Q: What does HSE12s give for rambergite (manganese monosulfide) (at 6 GPa) (remark: not the ground state)?
A: The net spin moment is 1.50 μ_B/atom.

Task: estimate the r2SCAN meta-GGA result for trigonal Ba3MgO9Ru2 (space group P-3m1, no. 164) (at 300 K).
Answer: upper cut-off frequency enclosing 50% of the integrated spectral thermal conductivity κ(ω) 62 cm⁻¹ and upper cut-off frequency enclosing 90% of the integrated spectral thermal conductivity κ(ω) 185 cm⁻¹

Q: What does r2SCAN+rVV10 and r2SCAN give for monoclinic As2Ba2Ge (space group P21/c, no. 14)?
A: The Fröhlich coupling constant α for holes is 0.903, the polaronic binding energy of a hole is 17 meV, the effective mass of the hole polaron is 0.83 m_e and the mean energy of the longitudinal polar phonons is 19 meV.

Task: estimate the HSE06+D3 result for orthorhombic I2InK (space group Pnma, no. 62).
Answer: net spin moment 0.00 μ_B/atom

Task: estimate the r2SCAN+rVV10 result for TlCdBr3 (space group Pnma).
Answer: root-mean-square displacement of bromine atoms along a at 298 K 0.151 Å, b-axis RMS displacement of Br at 298 K 0.140 Å and 298 K rms displacement ⟨u_c²⟩^(1/2) of bromine atoms 0.143 Å

Task: estimate the a dielectric-dependent hybrid + spin-orbit coupling result for the KTaO3/La0.5Bi0.5GaO3 heterojunction grown on SrTiO3(001) (remark: this method failed a lab check: barrier for electrons).
Answer: conduction-band offset (La0.5Bi0.5GaO3 minus KTaO3) 1.037 eV

Q: What does r2SCAN meta-GGA give for ZnZr2Se4 (space group Fd-3m)?
A: The imaginary part of the interband dielectric function at 3 eV is 5.5 and the imaginary part of the interband dielectric function at 5 eV is 9.3.

Task: estimate the r2SCAN with HSE06 band edges result for Si on Al's site in Cu2Al2TeSe3 (space group C2) (in the growth that favours it most).
Answer: E_form at the VBM (q = +1) 0.06 eV, E_form at the VBM (q = 0) 1.63 eV and E_form at the VBM (q = -1) 3.28 eV